{"formula": "Cs₂SeF₂Br₃Cl", "sg": "No. 42", "xc": "DFT-r2SCAN", "remark": "doubtful: the cell and its end members may not have kept one structure", "ΔH_mix relative to Cs₂SeF₂Cl₄ (I4/mmm) and Cs₂SeF₂Br₄ (I4/mmm) [meV/atom]": 2.353}